Simulation summary

compound  symmetry  theory  average interband ε₂ between 800 and 2500 nm
Hf3TiCu2  P4mm  DFT (r2SCAN)  40
Ba₂Sr₄As₃F₂  I4/mmm  r2SCAN+rVV10  2.7